When K₂HI₂O₆Cl (Pca2₁, orthorhombic) is calculated with r2SCAN meta-GGA, the average Bader volume of K is 19.9 Å3, the average Bader volume of H is 1.6 Å3, the average Bader volume of I is 17.0 Å3, the average Bader volume of Cl is 31.7 Å3 and the average Bader volume of O is 17.5 Å3.
When Ho2Au (Pnma) is calculated with r2SCAN meta-GGA, the ρλ along the worst axis is 28.5 ×10⁻¹⁶ Ω m².
When Sr₂PdZn₄Ga₃ (P4̄m2, tetragonal) is calculated with r2SCAN meta-GGA, the number of 4d electrons per palladium atom in filled states is 9.5, the band center ε_4d − EF of occupied Pd states is -2.91 eV, the number of 3d electrons per zinc atom in filled states is 10, the band center ε_3d − EF of occupied Zn states is -7.40 eV, the number of 4s electrons per gallium atom in filled states is 1.6 and the band center ε_4s − EF of occupied Ga states is -6.26 eV.
We ran PET-OMat-S+D3(BJ) (machine-learned potential) on C₂H₃AgClN (P2₁/m, monoclinic) and found that its lowest zone-center optical phonon frequency (negative if imaginary) is 30.24 cm⁻¹.
When La₆N₂Se₃S (C2, monoclinic) is calculated with DFT (PBEsol), the computed bandgap is 0.00 eV.
When In₄B₆O₁₅ (R3, rhombohedral) is calculated with r2SCAN meta-GGA, the electron effective mass is 0.56 m_0.
When AgMg₃GaTe₅ (C222, orthorhombic) is calculated with r²SCAN+rVV10, the magnetic moment per atom is 0.00 Bohr magnetons per atom.
When PdAg₂Zn₅ (I4/mmm, tetragonal) is calculated with r2SCAN meta-GGA, the unscreened intraband plasma energy is 8.16 eV, the smallest principal value of unscreened ħω_p is 7.43 eV, the lowest plasmon frequency is 10.93 eV, the Q_LSP (−ε′/ε″) at 633 nm is 0.96, the αs (opaque sample) is 22 % and the T_lum (film thickness 10 nm) is 31 %.
We ran HSE06 hybrid DFT on SrMnF₆ (P3̄1c, trigonal) and found that its size of the largest magnetic moment inside any manganese atomic sphere is 2.53 Bohr magnetons.
When 1L-antimonene/TiS₂ is calculated with r²SCAN+rVV10 with HSE06 band edges (remark: this method failed a lab check: a barrier's change between two contacts, against spectra), the Ec − EF at the interface is 1.64 eV and the EF − Ev at the interface is -0.169 eV.
We ran r²SCAN+rVV10 on MgCl2·6H2O (C2/m) and found that its average Bader volume of Mg is 4.6 Å3, its average Bader volume of O is 18.0 Å3, its average Bader volume of H is 2.2 Å3 and its average Bader volume of Cl is 31.1 Å3.
When Fe₃Co (P2/m, monoclinic) is calculated with r2SCAN meta-GGA, the electric field gradient Vzz at Co is 2.20 ×10²¹ V/m², the (Vxx − Vyy)/Vzz at the Co site is 0.10, the magnitude of the Co quadrupole coupling constant is 22.4 MHz and the highest-frequency Co NQR line is 4.79 MHz.
When Sc₅TiCo₆ (Cmmm, orthorhombic) is calculated with r2SCAN meta-GGA, the plasma frequency is 4.34 eV, the root mean square (RMS) electron velocity on the Fermi surface is 5.54 ×10⁵ m/s, the interconnect figure of merit ρλ is 15.1 ×10⁻¹⁶ Ω m², the plasma frequency along the direction where it is lowest is 4.12 eV, the maximum plasma energy ħω_p is 4.55 eV and the ρλ along the most favorable axis is 13.7 ×10⁻¹⁶ Ω m².
We ran r2SCAN meta-GGA on amorphous Y79Al16La5 oxide (remark: a learned potential made the glass) and found that its εs is 17.459.
When MgGeN₂ (P3m1, trigonal) is calculated with rMGGAC, the electron effective mass is 0.19 m_0.
When the junction between GaP and Al₀.₉₃₇₅In₀.₀₆₂₅P (substrate: GaP(001)) is calculated with HSE06+SOC, the band offset CBM(second layer) − CBM(first layer) is -0.568 eV, the band offset VBM(first layer) − VBM(second layer) is 0.500 eV, the computed band gap of the first layer is 2.218 eV and the computed band gap of the second layer is 2.150 eV.